First-principles data

## CsMoH2Cl8 (space group P-1)
r²SCAN+U+rVV10 results
hole effective mass mh* at 7° from [001]: 4.8 m_0
hole effective mass at 8° from the normal to the bc plane: 18 m_0
effective hole mass at 16 degrees from the direction perpendicular to the a–c plane: 32 m_0

## GdY2Zn6Al6 (space group Fmmm, No. 69)
PBEsol results
E_f: -0.43 eV atom⁻¹

## InAl11O17 (space group P63/mmc), at 300 K
r²SCAN results
frequency at 50% cumulative lattice thermal conductivity for 100 nm grains: 160 1/cm
frequency at 90% cumulative lattice thermal conductivity for 100 nm grains: 353 1/cm

## SrGa2Sn2 (space group I4/mmm, No. 139)
r²SCAN results
average interband ε₂ between 800 and 2500 nm: 11

## Hg2CdZnSe4 (space group P-42m)
r²SCAN results
magnetization M: 0.00 Bohr magnetons per atom

## CaV4O9 (space group P4/n, No. 85)
r²SCAN+DMFT at 600 K results
magnetic-ion PDOS normalized to the total DOS at the poorer DMFT gap edge (0 when the gap is absent or determined by a wide band): 85 %

## K3MoO3(PO4) (space group C2/m, No. 12)
r²SCAN results
calculated VBM–CBM gap: 3.71 eV

## Ta2Ag (space group P-1, No. 2)
PBEsol results
remark: doubtful: it relaxed to a cell whose proportions differ from the given one's by over 8%
average DOS within approximately ±0.4 eV of the Fermi level: 0.805 states/eV per atom

## ordered WGe0.5Sn1.5 (space group Cm, No. 8), strained +4.5% in shear between [010] and [001]
r²SCAN results
calculated VBM–CBM gap: 0.00 eV

## NiPdCu3 (space group P-1)
r²SCAN results
3d-projected electron count per Ni site in the occupied bands: 8.9
mean energy of the filled nickel 3d states measured from the Fermi level: -1.36 eV
4d-projected electron count per Pd site in the occupied bands: 9.5
mean energy of the filled palladium 4d states measured from the Fermi level: -3.05 eV
3d-projected electron count per Cu site in the occupied bands: 9.8
mean energy of the filled copper 3d states measured from the Fermi level: -2.67 eV

## CdCN2 (space group I-4m2)
PBEsol results
elastic tensor component C13: 73.88 GPa
elastic tensor component C33: 197.2 GPa
elastic tensor component C44: 7.83 GPa
Poisson's ratio (Hill): 0.429
polycrystalline longitudinal sound velocity: 4.502 km/s
speed of sound (shear waves, polycrystal): 1.583 km/s

## RhNiCu6 (space group P4/mmm)
r²SCAN results
lattice parameter a: 3.593 Å
cell length c: 7.215 Å
ρ: 9.678 g/cm³
average nearest-neighbor distance ⟨dNN⟩: 2.510 Å

## Ba2SrWO6 (space group R-3), O vacancy
DD-RSH-CAM results
remark: further charges may be stable
transition level ε(2+/1+) measured from the VBM: 4.63 eV
transition level ε(2+/1+) measured down from the CBM: 1.12 eV
transition level ε(1+/0) measured from the VBM: 5.12 eV

## Ca13Sc6F43 (space group R3, No. 146)
r²SCAN shifted to the HSE06 gap results
calculated absorption onset energy minus bandgap: 0.00 eV
direct absorption coefficient at 589 nm: 2.8 per μm
limiting efficiency of a 0.5-micrometre-thick solar cell based on the direct absorption spectrum: 4.0 %

## BaZnSi (space group P6_3/mmc, No. 194)
r²SCAN+SOC results
remark: The undoped crystal's own electrons and holes change the coefficient by 10 μV/K or more up to 10²¹ per cm³ at 300 K, up to 10²¹ at 600 K and up to 10²¹ at 900 K, and the second set's often at heavier doping and lower temperature too. Those values, of which some even have their sign reversed, hang on the overlap, and on giving electrons and holes the same relaxation time. r2SCAN can close a real gap. HSE06 gives these bands no gap
intrinsic carrier concentration ni at T = 300 K: 6.9e+20 cm^-3
intrinsic carrier concentration ni at T = 600 K: 7.4e+20 cm^-3
intrinsic carrier concentration ni at T = 900 K: 8.4e+20 cm^-3

## YZn contact on AlGaN2(10-10)
r²SCAN results
interfacial energy: -0.97 J/m²